Calculated properties

DFT (LDA) gives MoSSe (P-6m2) a unit-cell volume (Z = 2) of 109.6 Å³ and a volume per atom of 18.26 Å³. DFT-r2SCAN predicts that CoSbTe (Pca2_1, no. 29) has a cell volume (Z = 4) of 244.2 Å³. DFT-r2SCAN predicts that Ag2Au2Ga (C2/c, no. 15) has a unit cell volume of 344.4 Å³, a number of atoms in the cell of 20 and a volume per atom of 17.22 Å³. GFN1-xTB (tight binding) gives AlAs2Ga (Cm, no. 8) a unit-cell volume of 182.4 Å³ and a number of formula units Z of 2.